Calculated properties

orthorhombic Ge4 Ni4 Sc1 Zr2 (Immm) by r²SCAN -> conventional cell volume 330.0 Å³, number of formula units Z 2
monoclinic Pd1 Y1 Zn1 (C2/m) by r²SCAN -> conventional cell volume 234.1 Å³, number of atoms in the cell 12
orthorhombic S1 Se1 Zr2 (Imma) by rVV10 -> conventional cell volume 319.4 Å³, number of formula units Z 4
trigonal Al1 As3 Ga1 In1 (P3m1) by PBEsol+D3 -> conventional cell volume (Z = 2) 290.5 Å³, volume per atom 24.21 Å³
cubic Mo1 N6 W1 Y2 (Fm-3m) by r²SCAN -> conventional cell volume 486.8 Å³, number of formula units Z 4
rhombohedral ordered Ga0.5Al0.5Sb (R3m) by r2SCAN+rVV10 -> conventional cell volume (hexagonal axes, 12 atoms) 346.0 Å³
trigonal Al2 As3 Ga1 (P3m1) by MACE-MPA-0+D3(BJ) (machine-learned potential) -> conventional cell volume (6 atoms) 136.8 Å³
HfSiO4 (P-4m2) by GGA-PBE -> conventional cell volume 62.28 Å³, number of atoms in the cell 6
rhombohedral Cd1 P1 Sb1 Sn1 (R3m) by PET-OMat-S (machine-learned potential) -> conventional cell volume (hexagonal axes) 375.4 Å³, number of atoms in the cell 12
orthorhombic Co1 Cu1 Fe1 Pd1 (Pmmm) by GGA-PBEsol -> conventional cell volume 48.32 Å³, number of atoms in the cell 4
monoclinic La2 O7 Ti2 (C2/m) by HSE -> conventional cell volume 362.3 Å³, number of atoms in the cell 22
trigonal Cr8 Nb3 Zn1 (P3m1) by GGA-PBEsol -> conventional cell volume 158.2 Å³, number of atoms in the cell 12
trigonal Hf1 N4 Nb2 Ta1 (P3m1) by PET-MAD-S 1.6 (machine-learned potential) -> conventional cell volume 86.78 Å³, number of formula units Z 1
cubic Nb1 O1 (Pm-3m) by r2SCAN+rVV10 -> conventional cell volume 74.59 Å³, number of formula units Z 3, volume per atom 12.43 Å³
Ag6SiWO8 (R3) by GGA-PBE -> conventional cell volume (hexagonal axes, 48 atoms) 763.6 Å³, volume per atom 15.91 Å³
tetragonal Ba2 Pd1 Rh3 Sb4 (P-4m2) by r²SCAN -> conventional cell volume (Z = 1) 235.0 Å³
tetragonal Al1 Co1 (P4/mmm) by optB88-vdW -> conventional cell volume 23.43 Å³, number of atoms in the cell 2
triclinic As2 F14 H2 Zn1 (P-1) by r2SCAN+rVV10 -> conventional cell volume (Z = 1) 221.3 Å³
trigonal Al1 As1 Ga1 N1 (P3m1) by vdW-DF-cx -> conventional cell volume 68.12 Å³, number of atoms in the cell 4
monoclinic Ge1 Hf2 N8 Si3 (Pm) by PET-MAD-S 1.6+D3(BJ) (machine-learned potential) -> conventional cell volume 172.0 Å³, number of formula units Z 1
B2 FeCo (Pm-3m) by GGA-PBEsol -> conventional cell volume (2 atoms) 22.10 Å³, volume per atom 11.05 Å³
orthorhombic Co1 Cs1 O2 (Fmmm) by r2SCAN+U -> conventional cell volume (Z = 8) 695.4 Å³, volume per atom 21.73 Å³
monoclinic Ba1 Hf1 O7 Sn2 (C2) by r²SCAN -> conventional cell volume 346.5 Å³, number of atoms in the cell 22
L21 Co2TiSi by r2SCAN+D3 -> conventional cell volume (Z = 4) 183.5 Å³